PBEsol + SOC gives Hf2V3Co [R-3m] an unscreened plasma frequency of 2.7 eV, an RMS Fermi speed of 0.26 ×10⁶ m/s, a ħω_ln of 19 meV, a λ-weighted rms phonon frequency √⟨ω²⟩ of 22 meV, a λ⟨(ħω)²⟩ of 140 meV² and a median phonon energy weighted by α²F(ω)/ω of 19 meV.